Within SCAN, zincblende CdSe is found to have a volume of the unit cell (Z = 4) of 227.9 Å³.

spinel In2MgSe4 was studied in r2SCAN+rVV10, where its conventional cell volume equals 1438 Å³ and its number of formula units Z equals 8.

trigonal CPb4Si3 [P3m1, no. 156] was studied in OFR2, where its volume of the unit cell equals 213.1 Å³ and its number of formula units Z equals 1.

rhombohedral Co3Ni4Pd8Pt [R3m, no. 160] was studied in CHGNet 0.3.0 (machine-learned potential), where its cell volume V (hexagonal axes) equals 655.7 Å³, its number of atoms in the cell equals 48 and its volume per atom equals 13.66 Å³.

Within MACE-MPA-0 (machine-learned potential), tetragonal Co4PdSi10 [I4/mmm, no. 139] is found to have a volume of the unit cell (30 atoms) of 406.2 Å³ and a volume per atom of 13.54 Å³.

monoclinic Ca2FFeMnNb2O11Sr2 [Cc, no. 9] was studied in r2SCAN meta-GGA, where its volume of the unit cell equals 1002 Å³ and its number of atoms in the cell equals 80.

Ca2Mg2PAsI2 [P2/m] was studied in DFT-LDA, where its unit cell volume (8 atoms) equals 208.9 Å³.

LiFeAs [Pnma] was studied in r2SCAN meta-GGA, where its volume of the conventional unit cell equals 182.0 Å³, its number of formula units Z equals 4 and its volume per atom equals 15.17 Å³.

monoclinic FeTi5 [C2/m, no. 12] was studied in DFT (PBEsol), where its volume of the conventional unit cell (12 atoms) equals 181.3 Å³.

TiNi6Al [P4/mmm] was studied in r2SCAN meta-GGA, where its volume of the unit cell (8 atoms) equals 89.20 Å³.

Within r2SCAN+rVV10, rhombohedral PuRb3Se8Y3 [R-3m, no. 166] is found to have a unit cell volume (hexagonal axes) of 1444 Å³, a number of formula units Z of 3 and a volume per atom of 32.09 Å³.

orthorhombic ErFeO3 [Pnma, no. 62] was studied in HSE06 hybrid DFT, where its unit cell volume (20 atoms) equals 220.2 Å³ and its volume per atom equals 11.01 Å³.

Within r2SCAN meta-GGA, orthorhombic KN2V [Pbca, no. 61] is found to have a volume of the unit cell (64 atoms) of 1006 Å³.

InSb-I was studied in DFT (PBEsol), where its volume of the conventional unit cell equals 276.4 Å³ and its number of atoms in the cell equals 8.

YNiC2 [Amm2] was studied in DFT-LDA, where its unit-cell volume equals 92.16 Å³ and its number of formula units Z equals 2.

monoclinic LiScTe4 [P2_1/c, no. 14] was studied in DFT (PBEsol), where its cell volume V (Z = 2) equals 335.6 Å³.